Computed values

## C10H13NO4 (space group P-1)
r²SCAN+rVV10 results
per-atom electron population of the occupied N(2p) states: 3.5
barycentre of the filled part of the N 2p band referenced to the valence band edge Ev: -5.60 eV

## Sn₂Se₃S (space group P-1, triclinic), (10-1) surface plane, top layer 2 Se (out of Sn₂Se₃), then Sn₂Se (out of Sn₂Se₃) and S, from the bulk band edges
r²SCAN+rVV10 results
surface ionization potential: 6.65 eV

## LuTaSe₄ (space group P2/c, monoclinic), -1% uniaxial strain along [010]
r²SCAN results
lowest zone-centre optic mode frequency (negative when imaginary): 52.91 cm^-1

## Sr₃Au₂Al₄ (space group C2/m, monoclinic)
r²SCAN results
C_abs/V of a small sphere in water (400–700 nm): 24 μm²/μm³
C_abs/V of a small sphere in water (700–1350 nm): 5.8 μm²/μm³

## C₁₇H₁₅IO₂S (space group P-1, triclinic)
r²SCAN+rVV10 results
mean atomic volume: 10.2 A^3/atom

## CdGa₄P₄S (space group R3m, rhombohedral), N atom occupying a S lattice site
HSE results
transition level ε(0/-) measured from the VBM: 0.06 eV
transition level ε(0/-) measured down from the CBM: 2.30 eV

## germanium-silicon-antimony-tellurium glass (25 at.% Ge, 7 at.% Si, 20 at.% Sb and 48 at.% Te)
r²SCAN+rVV10 results
remark: a learned potential made the glass
dens.: 5.391 g/cm^3
elastic modulus: 24.1 GPa
average coordination number Z: 2.91
average bond length: 2.725 Å
ΔEf: 0.0588 eV per atom

## Mg8Pt2Zn (space group Immm)
r²SCAN results
platinum 5d density of states at the Fermi energy per eV per platinum atom: 0.12
zinc 3d density of states at the Fermi energy per eV per zinc atom: 0.005

## orthorhombic perovskite calcium hafnate
G0W0 with the Bethe-Salpeter equation (from r²SCAN) results
calculated optical gap E_opt from G_0W_0 plus the Bethe-Salpeter equation: 6.38 eV
G0W0-BSE energy of the first direct exciton: 6.38 eV
calculated exciton binding energy included in the optical gap: 0.51 eV

## calcium disulfide (space group I4/mcm, tetragonal)
DD-PBE0 results
calculated VBM–CBM gap: 2.27 eV

## Ba10CuZn4W5O30 (space group P-1)
r²SCAN+U results
EFG tensor eigenvalue Vzz for Cu: 22.3 ×10²¹ V/m²
quadrupole asymmetry parameter for copper: 0.92
absolute value of eQV_zz/h at the copper nucleus: 118 MHz
highest ν_NQR(Cu): 67.1 MHz

## CoNiW₂Sb₄ (space group P-3m1, trigonal)
HSE results
lowest zone-centre optic mode frequency (negative when imaginary): 79.99 cm^-1